{"formula": "Rh(001) on ZnF2(100) (rutile structure)", "xc": "r2SCAN+rVV10 with HSE06 band edges", "n-SBH [eV]": 2.11}
{"formula": "orthorhombic CdGaON", "sg": "Pca2₁, #29", "xc": "DFT (r2SCAN)", "energy difference ΔE (non-polar reference minus polar structure) [meV per atom]": 167}
{"formula": "Cu2Sc2Ge4O13", "sg": "P21/m", "case": "at 300 K", "xc": "DFT (r2SCAN)", "lattice contribution to the thermal conductivity [W/(m·K)]": 3.6, "isotopically pure lattice thermal conductivity [W/(m·K)]": 3.6, "lattice thermal conductivity at a grain size of 100 nm [W/(m·K)]": 2.5, "lattice thermal diffusivity (D_lat) [mm²/s]": 1.5, "ρc_v [MJ/(m³ K)]": 2.41, "heat-capacity-weighted anharmonic linewidth (% of frequency)": 2.3}
{"formula": "LaAuAs", "sg": "P63/mmc", "xc": "DFT (r2SCAN)", "La 5d projected DOS at the Fermi level (states/eV per La atom)": 0.14, "La 4f projected DOS at the Fermi level (states/eV per La atom)": 0.020, "Au 5d projected DOS at the Fermi level (states/eV per Au atom)": 0.019, "As 4s projected DOS at the Fermi level (states/eV per As atom)": 0.014, "As 4p projected DOS at the Fermi level (states/eV per As atom)": 0.040}
{"formula": "AgCoRuF6", "sg": "P-31c", "xc": "r2SCAN+U", "energy separation to the next valence band of the same spin [eV]": 0.00}
{"formula": "monoclinic AgGeSiTe₄", "sg": "P2/c, #13", "xc": "r2SCAN+rVV10", "atomic volume [A^3/atom]": 31.7}
{"formula": "HfTiO4", "sg": "P-1", "case": "V on Hf's site", "xc": "r2SCAN with HSE06 band edges", "remark": "further charges may be stable", "(+/0) CTL above the VBM [eV]": 2.43, "donor ionization energy (+/0) [eV]": 2.48, "acceptor ionization energy (0/-) [eV]": 2.85, "(0/-) CTL below the CBM [eV]": 2.06, "(-/2-) CTL above the VBM [eV]": 3.94, "(-/2-) CTL below the CBM [eV]": 0.98}
{"formula": "rhombohedral TlTbS₂", "sg": "R3̄m, #166", "case": "p-type carriers", "xc": "r2SCAN + SOC", "thermopower at room temperature for a doping level of 1e+18 cm⁻³ [μV K⁻¹]": 372, "thermopower at room temperature for a doping level of 1e+19 cm⁻³ [μV K⁻¹]": 185, "thermopower at room temperature for a doping level of 1e+20 cm⁻³ [μV K⁻¹]": 57}